Within DFT-r2SCAN, cubic LiRa₂IO₆ in Fm-3m is found to have a convex hull distance ΔE_hull of 0.0 meV atom⁻¹, a cohesion energy of 4.22 eV/atom, a mass density of 7.70 g/cm^3 and a spin-orbit-corrected formation energy per atom of -1.923 eV/atom.
hexagonal CeGdH₂Br₄ in P-6m2 was studied in r²SCAN+rVV10, where its convex hull distance ΔE_hull equals 7 meV atom⁻¹, its cohesion energy equals 4.14 eV/atom and its mass density equals 5.45 g/cm^3.
Within DFT-r2SCAN, trigonal CsCrTe₂O₈ in P-3 is found to have a convex hull distance ΔE_hull of 177 meV atom⁻¹, a cohesion energy of 3.98 eV/atom, a mass density of 4.36 g/cm^3 and a spin-orbit-corrected formation energy per atom of -1.351 eV/atom.
Within r²SCAN+U+rVV10, Ag3MoCl7 in Cm is found to have a convex hull distance ΔE_hull of 84 meV atom⁻¹ and a mass density of 4.00 g/cm^3.
Within DFT-r2SCAN, triclinic Zn₇(SO₄)₂(OH)₁₀ in P-1 is found to have a convex hull distance ΔE_hull of 0.0 meV atom⁻¹, a cohesion energy of 3.85 eV/atom and a mass density of 3.80 g/cm^3.
triclinic Sn(SCN)₂ in P-1 was studied in r²SCAN+rVV10, where its convex hull distance ΔE_hull equals 360 meV atom⁻¹, its cohesion energy equals 4.82 eV/atom, its mass density equals 2.86 g/cm^3 and its spin-orbit-corrected formation energy per atom equals 0.128 eV/atom.
Within r²SCAN+rVV10, tetragonal RbZnIn₂Br₅ in I4/mcm is found to have a convex hull distance ΔE_hull of 0.0 meV atom⁻¹, a cohesion energy of 2.82 eV/atom and a mass density of 4.65 g/cm^3.
Within r²SCAN+U, monoclinic Cs₂NaNiF₆ in C2/m is found to have a convex hull distance ΔE_hull of 0.0 meV atom⁻¹ and a mass density of 4.61 g/cm^3.